Calculated properties

Formula  Space group  System  Method  Remark  Calculated bandgap energy [eV]  observed
Cs2Te (dicesium telluride)  P63/mmc, #194  -  r2SCAN+rVV10  -  2.11  Cs2Te (Pnma): band gap = 3.2 eV (p-type)
Cd4HgSe5  R3m  -  LDA  doubtful: the gap is so narrow that the bands may be crossed or inverted  0.03  -
CsRb3Os2O8  P-3m1  -  r2SCAN  -  1.33  -
Fr2AsOF5  I4mm  -2.4% uniaxial strain along [110]  HISS  -  6.12  -
RuCo2NiGe2  P3m1  on the lattice of RuCo2NiSi2  GAM  -  0.00  -
Ni2Cu7Be8Pb  P4/nmm, #129  -  r2SCAN  -  0.00  -
AlIrBr6  C2, #5  -  HSE06  -  3.21  -
ordered Mg0.25Cd0.75S0.5Se0.5  R3m, #160  under biaxial strain of -2% in the (0001) plane  HSE06  -  0.80  -
SrAu2P  I-4m2, #119  -  r2SCAN  -  0.00  -
ScNi8P2 (001)  C2/m, #12  13.4 Å thin film  HSE06  -  0.00  -
Tl2PdI2Br4  C2/m, #12  -  r2SCAN+rVV10  -  0.39  -
LiAuI4  P21/c, #14  -  HSE06  -  1.17  -
Zn3AlCrN4  P21/c, #14  -  r2SCAN  -  1.94  -
CH6N4O4  P21/c  at 4 GPa  PBEsol+D3  -  1.36  -
AgPtF5  C2/c, #15  -  HSE06  -  1.34  -
SnGeO2  P4/nmm  -1% uniaxial strain along [100]  HISS  -  1.53  -